PBEsol gives CoYSi$_{2}$ (Cmcm, orthorhombic) a cell volume (Z = 4) of 252.9 Å³.